First-principles data

Calculations on Au3Hf2KO6 in C2/m with r²SCAN yield a cell volume V of 375.8 Å³ and a number of atoms in the cell of 24. With SevenNet-0 (machine-learned potential), we obtain for AlGaInN3 in I4mm a unit cell volume of 135.4 Å³ and a number of atoms in the cell of 12. With HSE, we obtain for Ba2ZnSeO6 in Fm-3m a volume of the conventional unit cell of 504.1 Å³ and a number of formula units Z of 4. With GGA-PBEsol, we obtain for Ge2ZrO6 in Immm a unit-cell volume (Z = 2) of 178.3 Å³. Calculations on Lu2Ti2O7 in C2/m with AM05 yield a unit-cell volume of 312.4 Å³ and a number of formula units Z of 2. Calculations on Ba2H2O2Pb4S5 in R-3m with vdW-DF3-opt2 yield a cell volume V (hexagonal axes) of 1048 Å³, a number of atoms in the cell of 45 and a volume per atom of 23.28 Å³. With GGA-PBE, we obtain for α-tin in Fd-3m a unit cell volume of 292.1 Å³, a number of atoms in the cell of 8 and a volume per atom of 36.51 Å³. With r2SCANh, we obtain for Mg4O16PbTi5 in Cm a unit cell volume (Z = 2) of 581.9 Å³. Calculations on Cl4O5W2Zn in I-4m2 with r2SCAN+D4 yield a cell volume (Z = 2) of 463.4 Å³. Calculations on S2Te2WZr in P3m1 with rVV10 yield a unit cell volume of 147.1 Å³ and a number of atoms in the cell of 6. With GGA-PBEsol, we obtain for AlNi2Tm2 in Immm a cell volume V (Z = 2) of 178.0 Å³. Calculations on BCNa in P-6m2 with mBEEF yield a unit cell volume of 28.13 Å³, a number of formula units Z of 1 and a volume per atom of 9.378 Å³. With PET-OMAD-S (machine-learned potential), we obtain for fluorite-type silica a unit cell volume of 93.95 Å³ and a number of formula units Z of 4. With r²SCAN, we obtain for Ca2SiZn5 in Amm2 a unit cell volume (16 atoms) of 312.2 Å³. Calculations on La3ScO6 in R3 with PET-OMAD-S+D3(BJ) (machine-learned potential) yield a volume of the conventional unit cell (hexagonal axes, 30 atoms) of 507.4 Å³. Calculations on CaLu2Te4 in P2/m with r2SCAN+rVV10 yield a volume of the conventional unit cell of 230.4 Å³, a number of atoms in the cell of 7 and a volume per atom of 32.92 Å³. Calculations on Ga2RhZr6 in P-62m with r²SCAN yield a cell volume of 183.2 Å³, a number of formula units Z of 1 and a volume per atom of 20.35 Å³. Calculations on CuTiF6 in I4/m with SevenNet-l3i5 (machine-learned potential) yield a unit cell volume of 239.0 Å³ and a number of atoms in the cell of 16. Calculations on BeCZr in P-6m2 with GGA-PBEsol yield a conventional cell volume of 30.54 Å³ and a number of formula units Z of 1. Calculations on CoFe4Pt5 in P4/mmm with EAM (force field) yield a volume of the unit cell of 128.5 Å³ and a number of formula units Z of 1. Calculations on CdNZr2 in R-3m with DFT-LDA yield a unit cell volume (hexagonal axes, Z = 3) of 200.1 Å³. Calculations on Nb2PtTa2 in Cm with PET-OMat-S (machine-learned potential) yield a unit-cell volume (10 atoms) of 176.8 Å³. With r2SCAN+rVV10, we obtain for IrNiSn4 in R-3m a unit cell volume (hexagonal axes) of 369.9 Å³ and a number of atoms in the cell of 18. Calculations on BaSn5 in P6/mmm with LAK yield a cell volume V of 194.6 Å³, a number of formula units Z of 1 and a volume per atom of 32.44 Å³. Calculations on AlAu4ScZn2 in R-3m with r²SCAN yield a cell volume (hexagonal axes, Z = 3) of 402.0 Å³. Calculations on Hf2S2Se4V in P-3m1 with r2SCAN+rVV10 yield a unit cell volume (Z = 1) of 204.7 Å³. Calculations on GeO4Ti in Pmmm with r²SCAN yield a unit-cell volume (12 atoms) of 119.2 Å³. Calculations on Y6H8Se5 in R3m with r2SCAN+rVV10 yield a unit cell volume (hexagonal axes, 57 atoms) of 889.8 Å³ and a volume per atom of 15.61 Å³. With optB88-vdW, we obtain for AsCdGeP in R3m a unit cell volume (hexagonal axes) of 310.3 Å³ and a number of formula units Z of 3. With GGA-PBEsol, we obtain for Nb5V2 in R-3m a unit cell volume (hexagonal axes, Z = 3) of 341.2 Å³ and a volume per atom of 16.25 Å³. With r²SCAN, we obtain for AlLi2Mg6 in C2/m a conventional cell volume of 368.1 Å³ and a number of atoms in the cell of 18. Calculations on Ag2Ni3Rh in Amm2 with HSE yield a unit cell volume of 171.3 Å³ and a number of atoms in the cell of 12.